GaNi₂Co (space group P4/mmm) was studied in PBEsol+DMFT, where its Sommerfeld coefficient equals 45.00 mJ/(mol K²).
Within PBEsol+DMFT, Co₃Ir₃W₂ (space group P6̄m2) (+0.75% biaxial strain parallel to (112̄0)) is found to have a Sommerfeld coefficient of 26.272 mJ/(mol K²).
Co3Pt2Al (space group P4/mmm) was studied in PBEsol+DMFT, where its Sommerfeld coefficient equals 106.92 mJ/(mol K²).
Within PBEsol+DMFT, Ni₃Au₂ (space group I4/mmm) (P = 3 GPa) is found to have a Sommerfeld coefficient of 52.20 mJ/(mol K²).
Within PBEsol+DMFT, MnCo₂ (space group I4/mcm) is found to have a Sommerfeld coefficient of 54.18 mJ/(mol K²).
Within PBEsol+DMFT, an isolated sheet of VTeSe₄ (space group C2/m) (layer count 3) is found to have a Sommerfeld coefficient of 41.514 mJ/(mol K²).
Li6Ni2Ag (space group C2/m) was studied in PBEsol+DMFT, where its Sommerfeld coefficient equals 9.594 mJ/(mol K²).
ScFeAl2 (space group P4/mmm) was studied in PBEsol+DMFT, where its Sommerfeld coefficient equals 18.704 mJ/(mol K²).
Within PBEsol+DMFT, GaNiCoTa (space group P4/nmm) is found to have a Sommerfeld coefficient of 20.712 mJ/(mol K²).
Within PBEsol+DMFT, V₂NP (space group P6₃/mmc) is found to have a Sommerfeld coefficient of 8.324 mJ/(mol K²).
Within PBEsol+DMFT, NiTa (space group P4/nmm) is found to have a Sommerfeld coefficient of 2.866 mJ/(mol K²).
Within PBEsol+DMFT, Co₅Ru (space group P6̄2m) is found to have a Sommerfeld coefficient of 36.198 mJ/(mol K²).
NbIr3 (space group Pm-3m) was studied in PBEsol+DMFT, where its Sommerfeld coefficient equals 3.456 mJ/(mol K²).
Within PBEsol+DMFT, CuVAs (space group P4/nmm) is found to have a Sommerfeld coefficient of 5.940 mJ/(mol K²).
RhIr₃ (space group Pm3̄m) was studied in PBEsol+DMFT, where its Sommerfeld coefficient equals 9.620 mJ/(mol K²).
Within PBEsol+DMFT, Ni₂Pt₅Co₂Pd (space group P2/m) (uniaxial strain ∥ [100]: +1%) is found to have a Sommerfeld coefficient of 127.3 mJ/(mol K²).
Within PBEsol+DMFT, Co₆TaHf₂Sc₃ (space group Cmmm) (using the Sc₃Hf₂TaIr₆ cell parameters) is found to have a Sommerfeld coefficient of 48.43 mJ/(mol K²).
Zn₂PtNiSr₄N₂ (space group I4/mmm) was studied in PBEsol+DMFT, where its Sommerfeld coefficient equals 13.94 mJ/(mol K²).
Zn₆CuRuSr₂ (space group C2/m) was studied in PBEsol+DMFT, where its Sommerfeld coefficient equals 12.99 mJ/(mol K²).
Within PBEsol+DMFT, Al₃Ni₂Co (space group P3̄m1) is found to have a Sommerfeld coefficient of 12.984 mJ/(mol K²).
YFe4As2 (space group P42/mnm) was studied in PBEsol+DMFT, where its Sommerfeld coefficient equals 49.140 mJ/(mol K²).
Within PBEsol+DMFT, MgSc2TiO (space group P4/mmm) (on the lattice of MgSc2ZrO) is found to have a Sommerfeld coefficient of 16.160 mJ/(mol K²).
Pt₃Mo (space group P6₃/mmc) was studied in PBEsol+DMFT, where its Sommerfeld coefficient equals 8.164 mJ/(mol K²).
Au₄NiPt₅ (space group P4/mmm) was studied in PBEsol+DMFT, where its Sommerfeld coefficient equals 40.32 mJ/(mol K²).